DFT-r2SCAN gives NaCu3Mn4O12 in Im-3 a unit cell volume (40 atoms) of 363.6 Å³.

DFT-PBE predicts that NbAs in I4₁md, no. 109 has a unit cell volume (8 atoms) of 142.9 Å³.

DFT (LDA) gives Co₇Ru in Im-3m, no. 229 a unit cell volume (16 atoms) of 170.9 Å³.

DFT-r2SCAN predicts that Si3CN4 in Pm has a unit cell volume of 84.89 Å³ and a number of formula units Z of 1.

DFT-PBEsol gives MgCdZn₂O₄ in Cmmm, no. 65 a unit cell volume (16 atoms) of 167.8 Å³.

DFT-PBE predicts that diamond-cubic Ge in Fd-3m has a unit cell volume (8 atoms) of 192.0 Å³ and a volume per atom of 24.00 Å³.

vdW-DF-cx predicts that MgZn₃Se₄ in P3m1, no. 156 has a unit cell volume of 195.1 Å³ and a number of formula units Z of 1.

DFT-PBEsol predicts that CaMgSn in P4/nmm, no. 129 has a unit cell volume of 160.9 Å³ and a number of formula units Z of 2.

DFT-r2SCAN predicts that YNiBi in P4/nmm has a unit cell volume (Z = 2) of 134.1 Å³.

rev-vdW-DF2 predicts that PbSn₂I₆ in R-3m, no. 166 has a unit cell volume (hexagonal axes, Z = 3) of 1116 Å³.

r²SCAN+rVV10 predicts that Na₂Zn₁₁S₁₂ in P-4m2, no. 115 has a unit cell volume (Z = 1) of 482.0 Å³ and a volume per atom of 19.28 Å³.

HSE03 predicts that TiV₄W in F-43m, no. 216 has a unit cell volume of 338.4 Å³, a number of atoms in the cell of 24 and a volume per atom of 14.10 Å³.

DFT-PBE gives LuMgO(BO₃) in C2/m, no. 12 a unit cell volume (28 atoms) of 315.0 Å³.

DFT-PBEsol predicts that V₂WSiGe₅ in P1, no. 1 has a unit cell volume (Z = 1) of 127.7 Å³.

DFT-r2SCAN gives ZrGeSi₂O₈ in Pm, no. 6 a unit cell volume (12 atoms) of 112.8 Å³.

PET-MAD-S 1.6 (machine-learned potential) predicts that ZrPtZn in P-62m, no. 189 has a unit cell volume of 155.8 Å³ and a number of atoms in the cell of 9.

HSE12s gives TiCoAgAl in I-4m2, no. 119 (remark: doubtful: it relaxed to a cell whose proportions differ from the given one's by over 8%) a unit cell volume (Z = 2) of 117.0 Å³ and a volume per atom of 14.63 Å³.

MACE-MPA-0+D3(BJ) (machine-learned potential) predicts that Pb₂ZrTiO₆ in P4mm, no. 99 has a unit cell volume (10 atoms) of 139.8 Å³.

DFT-HSE06 predicts that K₂SrZnBi₂ in I-4m2, no. 119 has a unit cell volume of 510.7 Å³ and a number of atoms in the cell of 12.

r²SCAN+rVV10 predicts that Cu2MgSiTe3S in Cm has a unit cell volume (16 atoms) of 397.6 Å³ and a volume per atom of 24.85 Å³.

DFT-PBEsol predicts that Co₄Al₃Sn in P4/mmm, no. 123 has a unit cell volume (8 atoms) of 96.94 Å³.

OFR2 predicts that BaPdPbSi2 in I4mm has a unit cell volume of 228.4 Å³ and a number of atoms in the cell of 10.

r²SCAN+rVV10 gives Ti₂CS₂ in I4/mmm, no. 139 a unit cell volume of 177.2 Å³ and a number of atoms in the cell of 10.

DFT-PBEsol predicts that chalcopyrite CuGaS₂ in I-42d, no. 122 has a unit cell volume of 297.5 Å³ and a number of formula units Z of 4.